Computed values

derived from DFT (r²SCAN) run on cadmium pyroantimonate (Cd2Sb2O7) (C2/m, No. 12) finished: starting DFT (r2SCAN) gap for G0W0 = 1.64 eV
derived from DFT (r²SCAN) run on Mg2Si2AsP3 (C2) finished: starting DFT (r2SCAN) gap for G0W0 = 1.57 eV